## PbSnO$_{3}$/Ba$_{0.5}$Sr$_{0.5}$HfO$_{3}$ heterojunction on a (001) Ba$_{0.5}$Pb$_{0.5}$SnO$_{3}$ substrate
a dielectric-dependent hybrid + SOC results
valence band offset E$_{v}$(PbSnO$_{3}$) − E$_{v}$(Ba$_{0.5}$Sr$_{0.5}$HfO$_{3}$): 0.809 eV
calculated energy gap of PbSnO$_{3}$: 3.04 eV
calculated energy gap of Ba$_{0.5}$Sr$_{0.5}$HfO$_{3}$: 5.97 eV

## monoclinic FeCH$_{3}$PO$_{3}$·H$_{2}$O (No. 4)
r2SCAN+rVV10 results
calculated band gap of the nonpolar reference structure: 1.27 eV